[the study of adsorption in HSE06 (starting from r²SCAN+rVV10's structures)] AgCdGaTe3(310) (No. 20): HSE06 ΔE_ads(O) = 1.71 eV, HSE06 ΔE_ads(S) = 0.61 eV, oxygen adsorption energy minus sulfur adsorption energy with the HSE06 hybrid functional = 1.10 eV